PbMoO4 (I41/amd), temperature: 900, bands: hse06, carriers: electrons, doping: 19; AMSET without the carriers' screening of phonons (r2SCAN's bands fitted to HSE06's, with spin-orbit coupling); Seebeck coefficient with 10¹⁹ electrons per cm³ at 900 K by AMSET: -513 μV/K; peak power factor with electrons at 900 K by AMSET: 2.7 μW/(cm K²); peak power factor with electrons at 900 K by AMSET along the best axis: 6.1 μW/(cm K²); ratio of the best axis's peak power factor with electrons at 900 K by AMSET to the worst axis's at that doping: 5.5; peak figure of merit with electrons at 900 K for an assumed lattice: 0.22
Sr3SnI2 (C2/m), temperature: 900, bands: hse06, carriers: electrons, doping: 19; AMSET without the carriers' screening of phonons (r2SCAN's bands fitted to HSE06's, with spin-orbit coupling); Seebeck coefficient with 10¹⁹ electrons per cm³ at 900 K by AMSET: -422 μV/K; peak power factor with electrons at 900 K by AMSET: 14.7 μW/(cm K²); peak power factor with electrons at 900 K by AMSET along the best axis: 16.1 μW/(cm K²); ratio of the best axis's peak power factor with electrons at 900 K by AMSET to the worst axis's at that doping: 1.2; peak figure of merit with electrons at 900 K for an assumed lattice: 0.85
AgZnInTe3 (Cm); AMSET without the carriers' screening of phonons (r2SCAN's bands fitted to HSE06's, with spin-orbit coupling); Seebeck coefficient with 10¹⁹ electrons per cm³ at 900 K by AMSET: -175 μV/K; rate at which polar phonons scatter electrons in the pure crystal at 900 K: 60.1 per ps; share of polar phonons in the pure crystal's scattering of electrons at 900 K: 92 %